Compound  Symmetry  Method  Remark  Result
NaAlNH  P63mc  MN15-L  -  hole mass (harmonic mean over directions) 1.391 m_e
HfN2O6F2  P-3m1  DFT-PBEsol  doubtful  hole mass (harmonic mean over directions) 2.314 m_e
ordered Cd0.25Zn0.75O  R-3m  DFT-r2SCAN  doubtful  hole mass (harmonic mean over directions) 0.779 m_e
C18H8N4O2  C2/m  HSE06+D3  doubtful  hole mass (harmonic mean over directions) 1.841 m_e
CsLi2Sb  R-3m  DFT-PBEsol  -  hole mass (harmonic mean over directions) 0.308 m_e; shear modulus (Hill average) 12.29 GPa; Young's modulus (Hill average) 29.83 GPa; elastic constant C11 56.44 GPa; elastic constant C12 8.64 GPa
CsSrSb  P4/nmm  DFT-r2SCAN  -  hole mass (harmonic mean over directions) 1.097 m_e; shear modulus (Hill average) 7.36 GPa; Young's modulus (Hill average) 19.16 GPa; elastic constant C11 31.67 GPa; elastic constant C12 4.80 GPa; elastic constant C13 11.52 GPa
ordered PbSbO2I0.5Cl0.5  Amm2  DFT-HSE06  -  hole mass (harmonic mean over directions) 1.860 m_e
ordered Na0.5Li0.5S  P-6m2  DFT-r2SCAN  -  hole mass (harmonic mean over directions) 0.906 m_e